Calculations on a neutral vacant tin site in Sn4Au4Zr3 [No. 215] with r²SCAN with the RPA's correction yield a RPA-corrected tin vacancy formation energy of 3.77 eV.